Calculations on intermetallic Fe7Pd4Ga (No. 164) with r2SCAN meta-GGA yield a net moment per formula unit of 0.00 μB. Calculations on the lead zirconium fluoride PbZrF8 (No. 89) with r2SCAN meta-GGA yield a total spin moment per formula unit of 0.00 μB.